Compound	Symmetry	Method	Mean Si-site bond distance (CN = 6) [Å]
GeSSe<sub>9</sub>Si<sub>4</sub>	Cm	r2SCAN+D3(BJ)	2.446